TiCoNiGa (F-43m) | r2SCAN | unscreened free-electron (Drude) plasma energy: 3.06 eV | lowest-energy plasmon: 16.16 eV | solar absorptance α_s (opaque): 51 % | VLT (10 nm film): 20 % | interband ε_2 averaged over 800–2500 nm: 13
Sr2SiSe2S2 (P21/m, monoclinic) | r²SCAN+rVV10 | vibrational free energy at 50 K: 35 meV/atom | vibrational free energy at 100 K: 30 meV/atom | vibrational free energy at 200 K: 9 meV/atom | vibrational free energy at 298 K: -22 meV/atom | vibrational free energy at 600 K: -160 meV/atom | vibrational free energy at 1000 K: -400 meV/atom
K2Hf(OH)6 (R-3) | r²SCAN+rVV10 | formation energy: -1.84 eV per atom
hexagonal VB2, -0.8% isotropic strain within the (0001) plane | PET-OMat-S (machine-learned potential) (remark: without LO-TO splitting) | highest-frequency Γ mode without LO–TO splitting: 942 1/cm
Sr2MgSb2 (Cmc21), interstitial Mg, in the growth that favours it most | r²SCAN+rVV10 with HSE06 band edges (remark: further charges may be stable) | charge-state +2 formation energy (E_F at the VB maximum): -1.15 eV | charge-state +1 formation energy (E_F at the VB maximum): 0.13 eV | charge-state 0 formation energy (E_F at the VB maximum): 1.47 eV
Ca2Ga2O5 (Ima2, orthorhombic), P_O center (6-fold site), on 1 of 20 sublattice sites | HSE06 | computed width of the largest electronic gap close to E_F: 1.812 eV | computed HOMO-LUMO gap: 1.812 eV | M_tot per cell: 1 Bohr magnetons | maximum local spin moment: 0.380 Bohr magnetons
CoSn4Bi (C2/c, monoclinic) | r2SCAN | formation energy: 0.20 eV per atom
Na2Au2Si (C2/c, monoclinic) | r2SCAN | absorption cross section per particle volume (C_abs/V) for a small sphere immersed in water, 400 to 700 nm: 20 μm²/μm³ | absorption cross section per particle volume (C_abs/V) for a small sphere immersed in water, 700 to 1350 nm: 8.2 μm²/μm³
La15YMg4 (P4/mmm, tetragonal) | r2SCAN | net magnetic moment μ: 0.00 μB per atom
PuAu2Zn3 (P6/mmm) | r2SCAN | unscreened free-electron (Drude) plasma energy: 4.90 eV | minimum principal-axis bare plasma energy ħω_p,min: 4.31 eV | lowest-energy plasmon: 9.42 eV | −ε′/ε″ (633 nm): 0.65 | solar absorptance α_s (opaque): 33 % | VLT (10 nm film): 32 %
tetragonal TlSe (I4/mcm), on the r2SCAN+rVV10 structure | RPA | formation energy: -0.36 eV per atom; vs experiment: formation enthalpy = -14.65 kcal/mol, or -0.3176 eV/atom (298 K)
Mn2Pt9Bi (P4/mmm, tetragonal) | r²SCAN+SOC | magnetic polarization J (spin only): 0.61 T
La2RhZn3Ga4 (P-4m2) | r2SCAN | absorption cross section per particle volume (C_abs/V) for a small sphere immersed in water, 400 to 700 nm: 17 μm²/μm³ | absorption cross section per particle volume (C_abs/V) for a small sphere immersed in water, 700 to 1350 nm: 5.1 μm²/μm³
MgCoIr (Cmcm) | PBEsol | K_0: 175 GPa
InNp2F8 (C2/m) | r²SCAN+U | number of 5s electrons per indium atom in filled states: 1.9 | centroid of the occupied In 5s PDOS (E_VBM = 0): -2.26 eV | number of 5p electrons per indium atom in filled states: 0.3 | centroid of the occupied In 5p PDOS (E_VBM = 0): -5.74 eV | number of 6d electrons per neptunium atom in filled states: 1.0 | centroid of the occupied Np 6d PDOS (E_VBM = 0): -6.39 eV
RbV2O6H (C2/c, monoclinic) | r2SCAN | energy separation between the two highest valence bands: 0.00 eV